LDA run on NaGaS2 [I-42d] finished: unit cell volume = 349.7 Å³, number of formula units Z = 4, volume per atom = 21.85 Å³